Within PBEsol, γ-CuTi-type TiAg (+1.6% uniaxial strain parallel to [110]) (remark: doubtful) is found to have a Fermi-surface average of v_F of 3.745 10⁵ m/s.
InGaSb₂ in Pmm2, no. 25 was studied in LDA (remark: doubtful), where its Fermi-surface average of v_F equals 10.32 10⁵ m/s.
ZnRhTe in F-43m, no. 216 was studied in PBEsol, where its Fermi-surface average of v_F equals 6.360 10⁵ m/s.
LaBr₂ in R3m, no. 160 was studied in r²SCAN+D3(BJ), where its Fermi-surface average of v_F equals 1.064 10⁵ m/s.
PdPtSb₂ in P-3m1, no. 164 was studied in vdW-DF2 (remark: doubtful), where its Fermi-surface average of v_F equals 6.936 10⁵ m/s.
Ni₃Fe in I4/mmm, no. 139 (at the lattice parameters of Ni₃Al) was studied in r2SCAN, where its Fermi-surface average of v_F equals 2.800 10⁵ m/s, its spin polarisation in the vicinity of the Fermi level equals -68.58 %, its arithmetic mean of the Voigt and Reuss shear moduli equals 89.74 GPa, its VRH Young's modulus equals 233.4 GPa, its single-crystal elastic constant C11 equals 275.2 GPa and its single-crystal elastic constant C12 equals 123.0 GPa.
Within LDA, SnSe in P3m1 (remark: doubtful: it relaxed to a cell whose proportions differ from the given one's by over 8%) is found to have a Fermi-surface average of v_F of 6.614 10⁵ m/s.
AuCu3-type UAl₃ was studied in PBEsol (remark: not the ground state; doubtful), where its Fermi-surface average of v_F equals 1.925 10⁵ m/s.
ZrAgZn in P-6m2, no. 187 was studied in LDA, where its Fermi-surface average of v_F equals 4.150 10⁵ m/s.
MgIn₃ in Pm-3m, no. 221 was studied in MVS (remark: doubtful), where its Fermi-surface average of v_F equals 13.96 10⁵ m/s.